First-principles data

Q: What does r2SCAN+D3(BJ)-ATM give for C8H20Cu2I2N4S4 (space group P-1) (+0.75% biaxial strain in the (010) plane)?
A: The calculated direct gap E_g,dir is 2.242 eV.

Q: What does DFT-r2SCAN give for Sr2LaZn (space group P4mm)?
A: The CIELAB lightness L* is 81, the a* is 0.00, the b* is 5 and the colour coordinate C* (CIELAB) is 5.

Q: What does DFT (LDA) give for Pd2CaSiAs (space group I4mm)?
A: The ΔH_f is -0.87 eV/atom.

Q: What does DFT-r2SCAN give for Cu3Ca2O5 (space group Cmmm)?
A: The pressure derivative of the band gap is 0.0 meV/GPa, the calculated band gap volume deformation potential is 0.00 eV, the calculated a_V (lowest direct gap) is -0.54 eV, the log-log slope of magnetic moment versus volume is 0.18 and the inverse volume compressibility is 112 GPa.

Task: estimate the DFT-HSE06 result for CoIrGe2 (space group Pmn21) (-1% uniaxial strain along [010]) (remark: doubtful: it relaxed to a cell whose proportions differ from the given one's by over 8%).
Answer: lowest zone-center optical phonon frequency (negative if imaginary) 85.07 1/cm

Task: estimate the r2SCAN+rVV10 result for InGaSb2(100) (P-4m2) [zincblende (110)]/MoO3(100) (Pnma).
Answer: W_sep 0.36 J m-2, closest atomic contact across the interface 1.85 Å and dipole-induced potential shift at the interface -2.44 eV

Q: What does r2SCAN+rVV10 give for CH2N4O (space group P41212)?
A: The distance between the nearest hydrogen and nitrogen atoms is 1.04 Å, the distance between the nearest carbon and oxygen atoms is 1.25 Å and the d_NN(N–N) is 1.27 Å.

Task: estimate the DFT-HSE06 result for Ca3BN3 (space group P4/mmm).
Answer: net spin moment 0.00 Bohr magnetons per atom